formula & symmetry & functional & remark & formation energy per atom [eV atom⁻¹] \\
\hline
MnNiAl2 & P4/mmm, No. 123 & DFT-r2SCAN & - & -0.49 \\
TiTaCu & P4/nmm, No. 129 & optB88-vdW & doubtful: it includes the strain energy of another functional's geometry & -0.08 \\
C18H18Cl2F4N2Pd & P-1, No. 2 & r2SCAN+rVV10 & - & -0.30 \\
Ni4Sb3Se5 & R3, No. 146 & r2SCAN+rVV10 & - & -0.31 \\
MgCdZn3Te5 & R3m & DFT (LDA) & - & -0.47 \\
Mg2ScZrAu2In2 & P-4m2 & DFT-r2SCAN & - & -0.49 \\
HfNb3S6 & R-3, No. 148 & DFT-PBEsol & - & -1.19 \\
Ti3S4F & P63/mmc, No. 194 & r2SCAN+rVV10 & - & -1.75 \\